When CrRu3Ir12 in P4/mmm is calculated with r2SCAN, the minimum Cr–Ir interatomic distance is 2.70 Å, the d_NN(Ir–Ir) is 2.70 Å and the minimum Ru–Ir interatomic distance is 2.70 Å.

We ran r2SCAN and r2SCAN+rVV10 on cubic sodium antimonide and found that its maximum polar-mode LO frequency ω_LO is 180 cm^-1.

We ran HSE06 + SOC on RuSbTa in F-43m, No. 216 and found that its S_undoped(600 K) is -374 uV/K and its S_undoped(900 K) is -222 uV/K.

When SSeSn2Te2 in Pm, No. 6 is calculated with AM05, the density of states within about 0.2 eV of the Fermi energy is 0.341 states/eV per atom.

When Al14Mn12Pb3 in P4/mmm, No. 123 is calculated with r2SCAN, the magnetic moment is 0.00 μ_B/atom.

When holes in Ag2CuPS4 in I-4 is calculated with r2SCAN + SOC, the Seebeck coefficient (1e+18 cm⁻³ doping, 600 K) is 780 uV/K, the Seebeck coefficient (1e+19 cm⁻³ doping, 600 K) is 581 uV/K, the Seebeck coefficient (1e+20 cm⁻³ doping, 600 K) is 385 uV/K and the Seebeck coefficient (1e+21 cm⁻³ doping, 600 K) is 199 uV/K.

When Y3In2N5 in Immm is calculated with SevenNet-0 (machine-learned potential), the frequency of the lowest Γ-point optical mode (negative values denote imaginary frequencies) is 83.51 cm^-1.

We ran r2SCAN on ErTmW2N6 in C2/c and found that its m_e* is 1.70 mₑ.

We ran r2SCAN on NiPdRuTa in Pmmm, No. 47 and found that its free-carrier plasma frequency is 4.08 eV, its v_F,rms is 4.07 ×10⁵ m/s, its ρλ is 14.1 ×10⁻¹⁶ Ω m², its lowest plasma frequency ω_p is 3.53 eV, its plasma frequency along the direction where it is highest is 4.93 eV and its ρλ product along the best axis is 9.60 ×10⁻¹⁶ Ω m².

We ran LDA on the point defect Li_Na in sodium gallate in I-42d, No. 122 (1 out of 8) (remark: doubtful: it includes the strain energy of another functional's geometry) and found that its substitution energy E_sub is -0.27 eV.

We ran r2SCAN+rVV10 on BaCu2O2 in I4_1/amd, No. 141 and found that its ΔE_f is -1.52 eV atom⁻¹.

We ran r2SCAN on Br6LiRb2Rh in P-3m1, No. 164 and found that its calculated energy gap is 1.74 eV.